DFT results

r²SCAN+U predicts that RbCoO2 (space group Pbca) has a formation energy of -1.39 eV/atom.
r²SCAN gives GaSr<sub>2</sub>AsO<sub>6</sub> (space group R-3) a formation energy of -2.37 eV/atom.
GGA-PBEsol gives Nb<sub>2</sub>Ta (space group Fd-3m) (lattice fixed to that of TaV<sub>2</sub>) a minimum optical phonon frequency ω<sub>min</sub> at the Γ point (imaginary modes negative) of 150.4 1/cm, a λ<sub>e</sub>-ph of 0.322 and an electronic mean free path at room temperature of 8.750 nm.
r²SCAN+rVV10 gives NbGeAs (space group P4/nmm) a plasma frequency maximized over polarization directions of 2.58 eV and a difference between the maximum and minimum plasma frequencies of 0.03 eV.